At the r²SCAN level, Cd3Se2Te (space group Cc) shows a unit-cell volume (Z = 4) of 740.6 Å³.

At the r²SCAN level, V5CN4 (space group R-3m) shows a cell volume (hexagonal axes) of 260.5 Å³, a number of formula units Z of 3 and a volume per atom of 8.684 Å³.

At the PET-OMAD-S (machine-learned potential) level, AgZn5 (space group P-62m) shows a volume of the unit cell (6 atoms) of 85.13 Å³.

According to PBEsol, BaPbRhGe2 (space group I4mm) has a cell volume of 231.4 Å³, a number of formula units Z of 2 and a volume per atom of 23.14 Å³.

According to r²SCAN, Si3P4 (space group I-42m) has a volume of the conventional unit cell (Z = 2) of 267.0 Å³.

According to r²SCAN, ScIn2GaN4 (space group P3m1) has a volume of the conventional unit cell (8 atoms) of 113.9 Å³.

According to HSE06, Fe2RuB3 (space group R32) has a unit cell volume (hexagonal axes, Z = 3) of 154.3 Å³ and a volume per atom of 8.570 Å³.

At the PBEsol level, InGa3N3As (space group P3m1) shows a conventional cell volume (8 atoms) of 118.8 Å³ and a volume per atom of 14.85 Å³.

According to MACE-MPA-0 (machine-learned potential), Sr2ZrTaO6 (space group P4/mmm) has a cell volume (10 atoms) of 140.3 Å³.

According to MACE-MPA-0 (machine-learned potential), GaAl3N2P2 (space group P3m1) has a unit cell volume of 124.4 Å³ and a number of formula units Z of 1.

At the r2SCAN+rVV10 level, AcAsTe3S (space group P4/nmm) shows a unit cell volume (12 atoms) of 346.8 Å³ and a volume per atom of 28.90 Å³.

According to r²SCAN, Mo5Fe (space group C2/m) has a unit cell volume (Z = 2) of 182.0 Å³ and a volume per atom of 15.17 Å³.

At the r²SCAN level, hexagonal nickel nitride shows a cell volume V of 76.80 Å³ and a number of formula units Z of 2.

At the PET-OMat-S (machine-learned potential) level, Sc5PAs4 (space group Immm) shows a unit cell volume of 406.0 Å³ and a number of atoms in the cell of 20.

At the r²SCAN level, SnCd3TeSe3 (space group Fmm2) shows a volume of the unit cell (Z = 4) of 808.8 Å³ and a volume per atom of 25.28 Å³.

At the MS1 level, FeSi-type PdAl shows a unit cell volume (8 atoms) of 114.5 Å³ and a volume per atom of 14.31 Å³.

According to PBEsol, W3Al5 (space group Pmmm) has a cell volume V of 119.9 Å³ and a number of formula units Z of 1.

According to r²SCAN, NiIn2 (space group Fddd) has a conventional cell volume of 877.0 Å³, a number of formula units Z of 16 and a volume per atom of 18.27 Å³.

According to AM05, IrNiPb4 (space group P4/mmm) has a unit cell volume of 139.9 Å³ and a number of formula units Z of 1.

According to HSE06, LaHfSbO6 (space group P312) has a unit cell volume of 129.5 Å³ and a number of formula units Z of 1.

At the vdW-DF3-opt2 level, CsCaInS3 (space group Cmcm) shows a volume of the unit cell of 699.1 Å³, a number of atoms in the cell of 24 and a volume per atom of 29.13 Å³.

At the r2SCAN+rVV10 level, TlMo3Te3 (space group P63/m) shows a unit cell volume (14 atoms) of 361.3 Å³ and a volume per atom of 25.81 Å³.

At the r²SCAN level, ScInAlN3 (space group Cc) shows a unit-cell volume of 317.0 Å³ and a number of formula units Z of 4.

According to PET-OMat-S (machine-learned potential), CaAl2S4 (calcium thioaluminate) (space group I422) has a conventional cell volume of 312.2 Å³, a number of formula units Z of 2 and a volume per atom of 22.30 Å³.

According to PET-OMat-S (machine-learned potential), ordered Sc0.5In0.25Al0.25N (space group P2/m) has a volume of the unit cell of 89.41 Å³ and a number of atoms in the cell of 8.

According to r²SCAN, BaTiIrO6 (space group P312) has a cell volume of 134.5 Å³ and a number of atoms in the cell of 9.

According to r²SCAN, Ta4Ge4As3Se (space group P4mm) has a cell volume V (12 atoms) of 204.8 Å³.

At the r²SCAN level, Ge2ON2 (space group Cmc21) shows a unit cell volume (20 atoms) of 276.0 Å³.

According to MACE-MPA-0 (machine-learned potential), B1 lead selenide has a volume of the conventional unit cell of 241.7 Å³, a number of formula units Z of 4 and a volume per atom of 30.22 Å³.

According to PBEsol, AgCu2Sb (space group F-43m) has a unit cell volume (16 atoms) of 259.0 Å³.

According to EAM (force field), Mg2Pd (space group P-3m1) has a cell volume of 116.4 Å³, a number of formula units Z of 2 and a volume per atom of 19.41 Å³.

According to BEEF-vdW, NbRu7 (space group P-6m2) has a conventional cell volume (8 atoms) of 115.3 Å³.